DFT results

Be$_{13}$C$_{5}$N$_{2}$ [R3m] | DFT (r2SCAN) | net moment per formula unit 0.00 μB
La$_{7}$Pt$_{3}$ [P6$_{3}$mc] | DFT (r2SCAN) | magnetic moment 0.00 μB per formula unit